| compound | space group | method | band gap's slope at 300 K (by thermal expansion) [meV/K] | band gap's zero point shift (by thermal expansion) [meV] | band gap's shift at 300 K (by thermal expansion) [meV] |
|---|---|---|---|---|---|
| monoclinic Cu2GeS3 | Cc | r²SCAN | -0.10 | -27 | -43 |